Computed values

Compound	Symmetry	expt.	Method	Result
rhombohedral BaBi<sub>2</sub>O<sub>4</sub>	R-3m, No. 166	-	r²SCAN+rVV10 shifted to the HSE06 gap	long-wavelength refractive index 2.16; electronic dielectric constant 4.67; real refractive index (589 nm) 2.26; birefringence in the long-wavelength limit 0.145; birefringence (λ = 589 nm) 0.189; Abbe coefficient 14
Ba3Ga2Bi4	C2/c	-	r²SCAN+rVV10 shifted to the HSE06 gap	long-wavelength refractive index 3.89; electronic dielectric constant 15.1; real refractive index (589 nm) 4.02; birefringence in the long-wavelength limit 0.231; birefringence (λ = 589 nm) 0.868; direct-transition absorption onset at α = 1 × 10⁴ cm⁻¹ 0.68 eV
Bi2SeS2	R-3m	-	r²SCAN shifted to the HSE06 gap with spin–orbit coupling	long-wavelength refractive index 4.08; electronic dielectric constant 16.7; real refractive index (589 nm) 4.95; birefringence in the long-wavelength limit 0.342; birefringence (λ = 589 nm) 0.483; direct-transition absorption onset at α = 1 × 10⁴ cm⁻¹ 0.81 eV
rhombohedral Sc<sub>6</sub>SeO<sub>12</sub>	R-3, No. 148	-	r²SCAN shifted to the HSE06 gap	long-wavelength refractive index 2.03; electronic dielectric constant 4.13; real refractive index (589 nm) 2.07; birefringence in the long-wavelength limit 0.033; birefringence (λ = 589 nm) 0.034; Abbe coefficient 38
RbAuPo	Pmma	-	r²SCAN+rVV10 shifted to the HSE06 gap	long-wavelength refractive index 2.87; electronic dielectric constant 8.27; real refractive index (589 nm) 3.68; birefringence in the long-wavelength limit 1.102; birefringence (λ = 589 nm) 2.182; direct-transition absorption onset at α = 1 × 10⁴ cm⁻¹ 1.61 eV
orthorhombic Ca<sub>2</sub>ScInO<sub>5</sub>	Cmc2<sub>1</sub>, No. 36	-	r²SCAN shifted to the HSE06 gap	long-wavelength refractive index 1.91; electronic dielectric constant 3.63; real refractive index (589 nm) 1.94; birefringence in the long-wavelength limit 0.026; birefringence (λ = 589 nm) 0.028; Abbe coefficient 35
Tl2MnBr4Cl2	I4/mmm	-	r²SCAN+U+rVV10 shifted to the HSE06 gap	long-wavelength refractive index 2.46; electronic dielectric constant 6.04; real refractive index (589 nm) 3.15; birefringence in the long-wavelength limit 0.199; birefringence (λ = 589 nm) 1.018; direct-transition absorption onset at α = 1 × 10⁴ cm⁻¹ 1.41 eV
tetragonal Cs<sub>2</sub>SrPa<sub>2</sub>O<sub>7</sub>	I4/mmm, No. 139	-	r²SCAN shifted to the HSE06 gap with spin–orbit coupling	long-wavelength refractive index 1.87; electronic dielectric constant 3.50; real refractive index (589 nm) 1.90; birefringence in the long-wavelength limit 0.056; birefringence (λ = 589 nm) 0.058; Abbe coefficient 41
Zn2(BO3)Br	R-3c	-	r²SCAN shifted to the HSE06 gap	long-wavelength refractive index 1.63; electronic dielectric constant 2.64; real refractive index (589 nm) 1.65; birefringence in the long-wavelength limit 0.104; birefringence (λ = 589 nm) 0.116; Abbe coefficient 39
Rb2Ge2Se5	C2/c	-	r²SCAN+rVV10 shifted to the HSE06 gap	long-wavelength refractive index 2.24; electronic dielectric constant 5.03; real refractive index (589 nm) 2.41; birefringence in the long-wavelength limit 0.036; birefringence (λ = 589 nm) 0.055; direct-transition absorption onset at α = 1 × 10⁴ cm⁻¹ 2.76 eV
K2GeSe2S	C2/m	-	r²SCAN+rVV10 shifted to the HSE06 gap	long-wavelength refractive index 2.04; electronic dielectric constant 4.18; real refractive index (589 nm) 2.13; birefringence in the long-wavelength limit 0.187; birefringence (λ = 589 nm) 0.225; Abbe coefficient 15
monoclinic CoMnFe(PO<sub>4</sub>)<sub>3</sub>	Pm, No. 6	-	r²SCAN+U shifted to the HSE06 gap	long-wavelength refractive index 1.92; electronic dielectric constant 3.67; real refractive index (589 nm) 2.02; birefringence in the long-wavelength limit 0.154; birefringence (λ = 589 nm) 0.204; direct-transition absorption onset at α = 1 × 10⁴ cm⁻¹ 2.53 eV
Sr5Br8Cl2	P4/n	-	r²SCAN+rVV10 shifted to the HSE06 gap	long-wavelength refractive index 1.82; electronic dielectric constant 3.33; real refractive index (589 nm) 1.86; birefringence in the long-wavelength limit 0.015; birefringence (λ = 589 nm) 0.016; Abbe coefficient 37
Cs2PbV2O7	R-3m	-	r²SCAN shifted to the HSE06 gap	long-wavelength refractive index 1.87; electronic dielectric constant 3.49; real refractive index (589 nm) 1.92; birefringence in the long-wavelength limit 0.101; birefringence (λ = 589 nm) 0.110; Abbe coefficient 22
CaGe2F6	C2/c	-	r²SCAN shifted to the HSE06 gap	long-wavelength refractive index 1.51; electronic dielectric constant 2.27; real refractive index (589 nm) 1.53; birefringence in the long-wavelength limit 0.060; birefringence (λ = 589 nm) 0.072; Abbe coefficient 31
orthorhombic Cs<sub>2</sub>NaBi	Cmcm, No. 63	-	r²SCAN+rVV10 shifted to the HSE06 gap	long-wavelength refractive index 2.81; electronic dielectric constant 7.88; real refractive index (589 nm) 3.45; birefringence in the long-wavelength limit 0.221; birefringence (λ = 589 nm) 1.452; direct-transition absorption onset at α = 1 × 10⁴ cm⁻¹ 0.86 eV
monoclinic double perovskite Sr<sub>2</sub>GdTaO<sub>6</sub>	-	-	r²SCAN shifted to the HSE06 gap	long-wavelength refractive index 1.97; electronic dielectric constant 3.87; real refractive index (589 nm) 2.00; birefringence in the long-wavelength limit 0.010; birefringence (λ = 589 nm) 0.011; Abbe coefficient 39
α-MnMoO<sub>4</sub>	-	refractive index = 2.11 (mean index, strongly birefringent)	r²SCAN+U shifted to the HSE06 gap	long-wavelength refractive index 2.06; electronic dielectric constant 4.22; real refractive index (589 nm) 2.13; birefringence in the long-wavelength limit 0.027; birefringence (λ = 589 nm) 0.045; Abbe coefficient 19
triclinic KLiSn<sub>2</sub>Cl<sub>6</sub>	P1, No. 1	-	r²SCAN+rVV10 shifted to the HSE06 gap	long-wavelength refractive index 1.85; electronic dielectric constant 3.44; real refractive index (589 nm) 1.91; birefringence in the long-wavelength limit 0.029; birefringence (λ = 589 nm) 0.036; Abbe coefficient 21
monoclinic YbP<sub>2</sub>N<sub>4</sub>	Cc, No. 9	-	r²SCAN shifted to the HSE06 gap with spin–orbit coupling	long-wavelength refractive index 2.23; electronic dielectric constant 4.98; real refractive index (589 nm) 2.41; birefringence in the long-wavelength limit 0.110; birefringence (λ = 589 nm) 0.130; direct-transition absorption onset at α = 1 × 10⁴ cm⁻¹ 2.56 eV
monoclinic Bi<sub>2</sub>S<sub>3</sub>	C2/m, No. 12	Bi2S3 (orthorhombic, Pnma): electronic permittivity = 10.9	r²SCAN+rVV10 shifted to the HSE06 gap	long-wavelength refractive index 3.47; electronic dielectric constant 12.0; real refractive index (589 nm) 4.32; birefringence in the long-wavelength limit 0.132; birefringence (λ = 589 nm) 0.236; direct-transition absorption onset at α = 1 × 10⁴ cm⁻¹ 1.81 eV
orthorhombic Y<sub>4</sub>N<sub>2</sub>S<sub>3</sub>	Pnnm, No. 58	-	r²SCAN shifted to the HSE06 gap	long-wavelength refractive index 2.45; electronic dielectric constant 5.99; real refractive index (589 nm) 2.59; birefringence in the long-wavelength limit 0.071; birefringence (λ = 589 nm) 0.098; direct-transition absorption onset at α = 1 × 10⁴ cm⁻¹ 2.61 eV
tetragonal Ba<sub>4</sub>SiAs<sub>4</sub>	P4<sub>2</sub>/nmc, No. 137	-	r²SCAN+rVV10 shifted to the HSE06 gap	long-wavelength refractive index 2.97; electronic dielectric constant 8.82; real refractive index (589 nm) 3.33; birefringence in the long-wavelength limit 0.057; birefringence (λ = 589 nm) 0.344; direct-transition absorption onset at α = 1 × 10⁴ cm⁻¹ 1.35 eV
Cs4RbNaAs2	P-6m2	-	r²SCAN+rVV10 shifted to the HSE06 gap	long-wavelength refractive index 2.71; electronic dielectric constant 7.33; real refractive index (589 nm) 3.13; birefringence in the long-wavelength limit 0.060; birefringence (λ = 589 nm) 0.417; direct-transition absorption onset at α = 1 × 10⁴ cm⁻¹ 1.05 eV